DFT results

r²SCAN with HSE06 band edges predicts that YSn3 on AlN(0001) (remark: this method failed its lab check) has an electron injection barrier of 2.27 eV and a hole injection barrier of 3.34 eV.

r²SCAN+rVV10 with HSE06 band edges gives rhombohedral NaInSe2(10-14) covered by face-centered cubic Au(100) (remark: this method failed a lab check: a barrier's change between two metals on one substrate) an electron injection barrier of 0.321 eV and a hole injection barrier of 1.46 eV.